WTa3N2 (tungsten tantalum nitride) (Imm2, orthorhombic) was studied in DFT-PBEsol, where its conventional cell volume (Z = 2) equals 152.6 Å³ and its volume per atom equals 12.72 Å³.
Within MACE-MPA-0 (machine-learned potential), V2MoSi2 (vanadium molybdenum silicide) (P4/mbm, tetragonal) is found to have a unit cell volume of 133.4 Å³ and a number of atoms in the cell of 10.
RuCo3Si8 (R-3m) was studied in SevenNet-0 (machine-learned potential), where its volume of the conventional unit cell (hexagonal axes) equals 483.1 Å³, its number of atoms in the cell equals 36 and its volume per atom equals 13.42 Å³.
Within DFT-r2SCAN, the La-Ir-Pt compound La2Ir3Pt (R-3m, rhombohedral) is found to have a unit-cell volume (hexagonal axes) of 345.8 Å³ and a number of atoms in the cell of 18.
Within HSE12s, the Sc-Pd-Hg compound Sc3Pd2Hg (P4/mmm, tetragonal) is found to have a conventional cell volume (Z = 1) of 115.5 Å³.
Within DFT-r2SCAN, Mg3Ir4Ge4 (Immm) is found to have a volume of the conventional unit cell (22 atoms) of 351.3 Å³.
Within DFT-r2SCAN, HfMoB2 (Amm2) is found to have a conventional cell volume of 91.22 Å³ and a number of formula units Z of 2.
Within Stillinger-Weber (force field), Cd2Zn5Te7 (cadmium zinc telluride) (R3m, rhombohedral) is found to have a cell volume V (hexagonal axes, 42 atoms) of 1255 Å³.